r²SCAN gives Nd2Hf2O5S2 (I4/mmm) a hafnium electric field gradient (Vzz) of 12.7 ×10²¹ V/m², an asymmetry parameter η of the Hf EFG tensor of 0.00, a Hf quadrupolar coupling constant CQ (absolute value) of 1031 MHz, a highest nuclear quadrupole resonance frequency of hafnium of 221 MHz, a sulfur electric field gradient (Vzz) of -0.114 ×10²¹ V/m² and an asymmetry parameter η of the S EFG tensor of 0.00. r2SCAN with spin–orbit coupling predicts that LaBiS3 (P21/m) has a valence-band spin-splitting energy of 0.00 meV, a valence-band spin-splitting strength αv of 0.00 eV Å, a spin splitting of the conduction band of 0.00 meV and a SOC-induced spin-splitting parameter α (conduction band) of 0.00 eV Å. r2SCAN with spin–orbit coupling predicts that holes in skutterudite iridium triphosphide (remark: The undoped crystal's own electrons and holes change the coefficient by 10 μV/K or more up to 10¹⁸ per cm³ at 600 K and up to 10¹⁹ at 900 K, and the second set's often at heavier doping and lower temperature too. Those values hang on the gap, and on giving electrons and holes the same relaxation time. r2SCAN usually makes a gap too narrow. HSE06 gives these bands a gap of 0.78 eV) has a Seebeck coefficient at 600 K and a carrier concentration of 1e+18 cm⁻³ of 222 μV/K, a Seebeck coefficient at 600 K and a carrier concentration of 1e+19 cm⁻³ of 167 μV/K and a Seebeck coefficient at 600 K and a carrier concentration of 1e+20 cm⁻³ of 54 μV/K. r2SCAN+rVV10 predicts that glassy indium-germanium-tellurium (12 at.% In, 38 at.% Ge and 50 at.% Te) (remark: a learned potential made the glass) has a vibrational specific heat (harmonic, T = 500 K) of 0.235 J g⁻¹ K⁻¹ and a vibrational specific heat (harmonic, T = 600 K) of 0.235 J g⁻¹ K⁻¹. r²SCAN gives RaBiAtO6 (P312) an E above hull of 35 meV atom⁻¹, a density of 7.32 g/cm³ and a formation energy E_f calculated with spin–orbit coupling (SOC) of -1.119 eV per atom. HSE06 with spin–orbit coupling gives electrons in In7AlSb8 (F-43m) a Seebeck coefficient at 300 K and a carrier concentration of 1e+18 cm⁻³ of -96 μV/K and a Seebeck coefficient at 300 K and a carrier concentration of 1e+19 cm⁻³ of -33 μV/K. r²SCAN predicts that In2Al6As6BiSb (Cm) (applied [100]–[010] shear of +3%) has a strain energy per atom of 2.113 meV atom⁻¹ and a shear component of the stress tensor of 0.863 GPa. r2SCAN+rVV10 predicts that fcc Pt(100) deposited on hexagonal Sc5Si3(10-10) has a work of separation (WoS) of 5.31 J/m^2, a shortest nearest-neighbour distance across the interface of 2.35 angstrom and a work function difference (film minus the substrate) of 2.69 eV. r²SCAN gives ordered SrIn0.25Ga0.75 (Pmm2) an indium electric field gradient (Vzz) of 4.51 ×10²¹ V/m², an asymmetry parameter η of the In EFG tensor of 0.36, an In quadrupolar coupling constant CQ (absolute value) of 84.2 MHz and a highest nuclear quadrupole resonance frequency of indium of 13.9 MHz. r²SCAN predicts that the (100) surface of Sr5LaV2O7N3 (P21) has an adsorption energy of the undissociated H2 molecule with the r²SCAN meta-GGA of -0.13 eV. r²SCAN predicts that Cs2Pa3NpO12 (R-3m) has a cesium electric field gradient (Vzz) of 0.88 ×10²¹ V/m², an asymmetry parameter η of the Cs EFG tensor of 0.00, a Cs quadrupolar coupling constant CQ (absolute value) of 0.073 MHz, a highest nuclear quadrupole resonance frequency of cesium of 0.016 MHz, a protactinium electric field gradient (Vzz) of 18.8 ×10²¹ V/m² and an asymmetry parameter η of the Pa EFG tensor of 0.44. r2SCAN+rVV10 predicts that UIBrF (R3m) has a cell volume per atom of 28.4 Å³/atom. HSE predicts that Co6CuRuAl4 (I4mm) (remark: doubtful: it relaxed to a cell whose proportions differ from the given one's by over 8%) has a magnetization M of 0.92 μB per atom. r²SCAN gives SrHAsO4 (P2/c) an E_f of -2.00 eV per atom. Experimentally, SrHAsO4 (phase not stated) has a formation enthalpy of -1443 kJ/mol (298.15 K). r²SCAN gives Zr8Co2IrCu (C222) a Curie temperature (Tc) of 137 K, a mean-field transition temperature TMF of 220 K and a magnon bandwidth of 230 meV. HSE06 with spin–orbit coupling predicts that nickel monophosphide (Pbca) has a thermopower of the undoped material at 300 K assuming DOS-proportional scattering of -12 μV/K, a thermopower of the undoped material at 600 K assuming DOS-proportional scattering of -18 μV/K and a thermopower of the undoped material at 900 K assuming DOS-proportional scattering of -18 μV/K.